Calculated properties

a hydrogen-like model (on r2SCAN's band mass) run on AlN [Fm-3m], Mg on Al's site (remark: a hydrogen-like estimate) finished: acceptor ionization energy = 0.05 eV, ionization energy of the deepest defect level, measured from the nearer band edge = 0.05 eV
r2SCAN run on Y2Ag3BiSe6 [C2/m] finished: atomic volume = 24.4 Å³/atom
r2SCAN run on TiZn3/GaAs (100) finished: energy per unit interface area = 0.50 J m-2
r2SCAN with HSE06 band edges run on NdBi2O4Br [P4/mmm], Mg dopant on a Nd site (remark: further charges may be stable) finished: number of unpaired spins in the +2 charge state (4f electrons not counted) = 1, number of unpaired spins in the +1 charge state (4f electrons not counted) = 0.00, number of unpaired spins in the -1 charge state (4f electrons not counted) = 0.00
r2SCAN run on K2HgO2 [I4/mmm] finished: bulk modulus = 34 GPa
r2SCAN run on Sr4MgRh [C2/c] finished: mean net atomic charge of Sr from Bader analysis = 1.02 e, mean net atomic charge of Mg from Bader analysis = -1.99 e, mean net atomic charge of Rh from Bader analysis = -2.08 e
r2SCAN+rVV10 run on K3Ca2UTe6 [C2/m], for T = 300 K finished: frequency at 50% cumulative lattice thermal conductivity = 36 1/cm, frequency at 90% cumulative lattice thermal conductivity = 72 1/cm
RS-DDH run on CdTe, under uniaxial strain of +4.5% in the [110] direction finished: computed smallest valence-to-conduction band gap at the same k-point = 1.322 eV [experimental value: unstrained CdTe (F-43m): band gap 1.44 eV (298 K)]
r2SCAN run on RbAuO [I4/mmm], for T = 300 K finished: third- to second-order force ratio F3/F2 in percent at classical thermal displacements = 23, percentage contribution of four-phonon processes to the scattering of heat-carrying phonons = 10, percentage contribution of tunneling to thermal conductivity = 7
r2SCAN run on YPdGe3 [P2/m] finished: atomic volume = 19.6 Å³/atom
r2SCAN run on YScNi2Al [Imm2], (101)-oriented surface, top layer Al, then Sc finished: work function = 3.89 eV
r2SCAN run on Mo3Fe [Pm-3n] finished: largest atomic magnetic moment = 2.89 Bohr magnetons, saturation magnetic polarisation Js = 0.00 T, modulus of the electron spin polarization P(EF) = 0.00 %, energy change from FM to the most stable non-FM ordering = -99 meV per magnetic atom